DFT results

* tantalum niobium nitride (Ta5NbN3) (Cm, #8): MACE-MPA-0 (machine-learned potential) volume of the conventional unit cell (18 atoms) 244.9 Å³
* boron carbide (Cm, #8): r2SCAN meta-GGA cell volume V 216.3 Å³, number of formula units Z 6, volume per atom 7.210 Å³
* AlAgP2Se5S (P1, #1): DFT-LDA unit-cell volume (Z = 1) 219.7 Å³
* Ga2Al2As3P (Fmm2): r2SCAN meta-GGA unit cell volume (32 atoms) 710.1 Å³
* AlB2-type HfB2 (P6/mmm): vdW-DF-cx volume of the unit cell 29.55 Å³, number of atoms in the cell 3
* KLiBeCl4 (P21/m): r2SCAN meta-GGA cell volume V (14 atoms) 318.8 Å³
* rhodium iridium oxide (RhIrO4) (Cmmm, #65): DFT (PBEsol) unit-cell volume 125.2 Å³, number of formula units Z 2, volume per atom 10.44 Å³
* AlW3 (P4/mmm): PET-MAD-S 1.6 (machine-learned potential) unit cell volume 61.95 Å³, number of formula units Z 1, volume per atom 15.49 Å³
* Co2YSiSb (I4mm, #107): r2SCAN+rVV10 volume of the conventional unit cell 166.8 Å³, number of atoms in the cell 10, volume per atom 16.68 Å³
* zinc indium tin selenide (Zn3InSnSe2) (R-3m, #166): DFT (PBEsol) cell volume (hexagonal axes, Z = 3) 417.5 Å³
* cesium vanadium molybdenum oxide (CsVMo2O8) (P-3m1, #164): r2SCAN+U volume of the conventional unit cell (12 atoms) 227.5 Å³
* molybdenum cobalt silicide (MoCo5Si4) (P4/mmm, #123): DFT (PBEsol) unit-cell volume (10 atoms) 108.0 Å³